| compound | symmetry | theory | result |
|---|---|---|---|
| AgCuRhO<sub>4</sub> | #74 | r2SCAN+U | energy above the ground-state hull 68 meV per atom; density of states at the Fermi level 0.45 per eV per atom; bare electronic specific heat coefficient γ 7.35 mJ/(mol K²); calculated density 6.70 g/cm³ |
| BiSc2WO8 | Cmmm | r2SCAN | energy above the ground-state hull 81 meV per atom; E<sub>coh</sub> 6.04 eV per atom; density of states at the Fermi level 0.14 per eV per atom; bare electronic specific heat coefficient γ 3.8 mJ/(mol K²); calculated density 6.75 g/cm³; ΔE<sub>f</sub> with SOC -2.576 eV per atom |
| Ba<sub>2</sub>Sc<sub>2</sub>(B<sub>2</sub>O<sub>5</sub>)(BO<sub>3</sub>)<sub>2</sub> | #15 | r2SCAN | vibrational entropy at 50 K 30 J/(mol K); vibrational entropy at 100 K 97 J/(mol K); vibrational entropy at 200 K 228 J/(mol K); vibrational entropy at 298 K 338 J/(mol K); vibrational entropy at 600 K 589 J/(mol K); vibrational entropy at 1000 K 806 J/(mol K) |
| La<sub>3</sub>Pd<sub>5</sub>Al<sub>6</sub> | #59 | r2SCAN | energy above the ground-state hull 55 meV per atom; E<sub>coh</sub> 4.67 eV per atom; density of states at the Fermi level 0.47 per eV per atom; bare electronic specific heat coefficient γ 15.7 mJ/(mol K²); calculated density 6.72 g/cm³ |